Computed values

Q: What does WC give for SnHg4Se5 (space group R-3m) (remark: doubtful)?
A: The density of states N(E) averaged over approximately EF ± 0.2 eV is 0.260 states/eV per atom.

Task: estimate the DFT-PBEsol result for CdMoHf2 (space group P4/mmm) (same cell size and shape as Hf2MoIn).
Answer: density of states N(E) averaged over approximately EF ± 0.2 eV 0.757 states/eV per atom, average electron speed at the Fermi level 3.778 10⁵ m/s, modulus of rigidity (Hill average) 47.89 GPa, VRH-averaged elastic modulus E 127.1 GPa, stiffness matrix element C11 206.3 GPa and stiffness matrix element C12 101.0 GPa

Q: What does LAK give for Zr2InN (space group R3m)?
A: The density of states N(E) averaged over approximately EF ± 0.2 eV is 0.415 states/eV per atom and the average electron speed at the Fermi level is 4.445 10⁵ m/s.

Q: What does LDA (VWN) give for ZnPtHfMg (space group F-43m)?
A: The density of states N(E) averaged over approximately EF ± 0.2 eV is 0.467 states/eV per atom and the average electron speed at the Fermi level is 4.335 10⁵ m/s.

Q: What does LDA (VWN) give for ordered Al0.5Ga0.5B2 (space group Immm)?
A: The density of states N(E) averaged over approximately EF ± 0.2 eV is 0.135 states/eV per atom.

Q: What does DFT-r2SCAN give for LaZn2GeO (space group Cmcm) (on the lattice of LaZn2GeC)?
A: The density of states N(E) averaged over approximately EF ± 0.2 eV is 0.439 states/eV per atom.

Task: estimate the OFR2 result for GaCdSc2 (space group Fm-3m) (same cell size and shape as Sc2ZnGa).
Answer: density of states N(E) averaged over approximately EF ± 0.2 eV 0.729 states/eV per atom and average electron speed at the Fermi level 2.758 10⁵ m/s

Q: What does r2SCAN+D3(BJ) give for Au2ZnSiO4 (space group I-4) (on the lattice of Ag2ZnSiO4)?
A: The density of states N(E) averaged over approximately EF ± 0.2 eV is 0.422 states/eV per atom.